Q: What does r2SCAN meta-GGA give for tetragonal Ba3Ru2O7 [I4/mmm]?
A: The states at the Fermi level is 0.17 per eV per atom.

Q: What does r2SCAN meta-GGA give for tetragonal La2YPt2 [P4/mbm]?
A: The states at the Fermi level is 1.06 per eV per atom.

Task: estimate the r2SCAN meta-GGA result for orthorhombic Mn3Pt4Zn [Pmmm].
Answer: states at the Fermi level 0.16 per eV per atom

Q: What does r2SCAN meta-GGA give for BaAu3Ga [I4mm]?
A: The states at the Fermi level is 0.41 per eV per atom.